First-principles data

Calculations on orthorhombic AlCuAg2 [No. 47] with AM05 yield a unit-cell volume of 59.47 Å³ and a number of atoms in the cell of 4.
With HISS+SOC, we obtain for monoclinic Mo6C5 [No. 12] a unit-cell volume (22 atoms) of 243.3 Å³.
Calculations on hexagonal AuCo2NaO4 [No. 187] with r2SCAN+U yield a unit cell volume (8 atoms) of 81.36 Å³.
With r2SCAN+rVV10, we obtain for monoclinic Mo3Bi2Te3 [No. 11] a conventional cell volume (16 atoms) of 477.9 Å³.
With DFT-LDA, we obtain for hexagonal LiO [P63/mmc] a volume of the conventional unit cell of 61.58 Å³ and a number of atoms in the cell of 8.
With HSE06 hybrid DFT, we obtain for cubic Zn2Pt6N [No. 225] a cell volume V of 516.0 Å³, a number of formula units Z of 4 and a volume per atom of 14.33 Å³.
With r2SCAN meta-GGA, we obtain for orthorhombic BeZr2Si [No. 38] a conventional cell volume of 136.6 Å³ and a number of atoms in the cell of 8.
With OFR2, we obtain for hexagonal GaZn2Ni [No. 194] a cell volume V (Z = 2) of 107.9 Å³ and a volume per atom of 13.49 Å³.
Calculations on hexagonal AlNb3C2 [No. 194] with DFT (PBEsol) yield a unit cell volume of 158.4 Å³ and a number of atoms in the cell of 12.
Calculations on Cs2TeI6 [Fm-3m] with r2SCAN0 yield a conventional cell volume (Z = 4) of 1666 Å³.
Calculations on monoclinic K4Te3Se [No. 6] with PET-OMat-S (machine-learned potential) yield a cell volume of 287.7 Å³ and a number of formula units Z of 1.
Calculations on orthorhombic ZnCd3Se2S2 [No. 25] with DFT-LDA yield a unit cell volume of 194.9 Å³, a number of formula units Z of 1 and a volume per atom of 24.36 Å³.